Calculated properties

According to HSE06, CrFeY₂O₆ [P2₁/c, monoclinic] has a theoretical minimum vertical gap between the valence and conduction bands of 3.15 eV.
When CdSe (F-43m) is measured, the band gap is 1.68 eV (zincblende, 300 K, direct). At the HSE06 level, zinc-blende cadmium selenide shows a theoretical band gap Eg of 1.5 eV.